r2SCAN meta-GGA run on MgSc5S6 in C2/m, no. 12 finished: DOS at EF = 0.38 per eV per atom